DFT results

At the DFT-PBE level, MgLaYO4 (I4mm) shows a cell volume V (Z = 2) of 182.5 Å³ and a volume per atom of 13.03 Å³. At the DFT-r2SCAN level, TiCu5Zn2 (I4/mmm) shows a conventional cell volume of 201.0 Å³, a number of atoms in the cell of 16 and a volume per atom of 12.56 Å³. According to DFT-PBE, TaPtGe (P4/nmm) has a volume of the unit cell (Z = 2) of 104.2 Å³. At the DFT-r2SCAN level, Pt2Cu9Au (P4/mmm) shows a cell volume V of 151.9 Å³, a number of formula units Z of 1 and a volume per atom of 12.66 Å³. At the DFT-r2SCAN level, Tb2FeSi2 (C2/m) shows a unit cell volume (20 atoms) of 391.2 Å³ and a volume per atom of 19.56 Å³. At the DFT-r2SCAN level, Ti4Si3Pt (Cmmm) shows a cell volume of 231.7 Å³ and a number of formula units Z of 2. At the DFT-r2SCAN level, MnGe2 (I4/mcm) shows a cell volume V of 182.4 Å³ and a number of formula units Z of 4. At the r2SCAN+rVV10 level, MoI3 (P63/mcm) shows a cell volume of 288.7 Å³ and a number of atoms in the cell of 8. At the rev-vdW-DF2 level, AlB5N6 (Amm2) shows a volume of the unit cell (24 atoms) of 229.4 Å³ and a volume per atom of 9.559 Å³. According to r2SCAN+rVV10, Ni4Sb3Te5 (R3) has a unit cell volume (hexagonal axes, 36 atoms) of 757.1 Å³ and a volume per atom of 21.03 Å³. According to DFT-PBEsol, Ga4P3As (Amm2) has a unit cell volume of 331.1 Å³ and a number of formula units Z of 2. At the r2SCAN+rVV10 level, CdGa6Te10 (C2) shows a unit cell volume (Z = 2) of 1071 Å³ and a volume per atom of 31.50 Å³. At the DFT-PBEsol level, InCuPbS3 (Cmcm) shows a cell volume of 483.0 Å³, a number of formula units Z of 4 and a volume per atom of 20.12 Å³. According to DFT-r2SCAN, K8Zn4Ge4O15 (P21) has a volume of the unit cell of 951.7 Å³ and a number of atoms in the cell of 62. At the DFT-r2SCAN level, Ti4Ta2Zn3C3 (C2/c) shows a cell volume V (Z = 4) of 668.2 Å³ and a volume per atom of 13.92 Å³. According to DFT-PBEsol, MoPt2Si3 (Pmc21) has a unit-cell volume of 174.9 Å³ and a number of atoms in the cell of 12. At the DFT-HSE06 level, Hf4Nb4InGa (Cmmm) shows a cell volume of 393.3 Å³ and a number of atoms in the cell of 20. According to r2SCAN+D3(BJ), TeAsCl (C2/m) has a conventional cell volume (12 atoms) of 320.3 Å³. According to PET-OMat-S (machine-learned potential), Ba2CuWO6 (I4/mmm) has a unit-cell volume of 279.3 Å³, a number of atoms in the cell of 20 and a volume per atom of 13.97 Å³. According to MACE-MPA-0 (machine-learned potential), TaMo3N4 (P-3m1) has a unit cell volume of 81.63 Å³ and a number of atoms in the cell of 8. At the DFT-r2SCAN level, Sr2Fe2OS2Br2 (I4/mmm) shows a conventional cell volume (Z = 2) of 369.2 Å³ and a volume per atom of 20.51 Å³. At the r2SCAN+rVV10 level, TlSbSe2 (C2/c) shows a unit-cell volume (16 atoms) of 477.1 Å³. At the PET-OMat-S (machine-learned potential) level, ZrHf2S (Cmcm) shows a unit-cell volume (Z = 4) of 306.8 Å³. At the rev-vdW-DF2 level, Ba2Cu3O4Cl2 (I4/mmm) shows a cell volume (22 atoms) of 425.0 Å³ and a volume per atom of 19.32 Å³. At the DFT-r2SCAN level, CuAuGa2Al2 (P4mm) shows a unit cell volume of 102.1 Å³ and a number of formula units Z of 1. According to DFT-PBEsol, SrScPd2Al (I-4m2) has a unit cell volume of 211.7 Å³ and a number of formula units Z of 2. According to DFT-r2SCAN, SrOsSi (P4/nmm) has a conventional cell volume (6 atoms) of 150.7 Å³. According to AM05, Cu2HgSiSeSTe2 (Cm) has a unit-cell volume (Z = 2) of 390.9 Å³. According to DFT-r2SCAN, Zn2SnGeN4 (I-4) has a conventional cell volume of 197.9 Å³ and a number of formula units Z of 2. According to rSCAN, SrTiO3 (P4/mbm) has a volume of the unit cell (10 atoms) of 119.5 Å³ and a volume per atom of 11.95 Å³. According to SevenNet-0+D3(BJ) (machine-learned potential), Cs2UO2Cl4 (C2/m) has a volume of the unit cell of 531.0 Å³, a number of formula units Z of 2 and a volume per atom of 29.50 Å³. At the DFT-HSE06 level, cubic perovskite AgTaO3 shows a unit-cell volume (Z = 1) of 61.97 Å³ and a volume per atom of 12.39 Å³.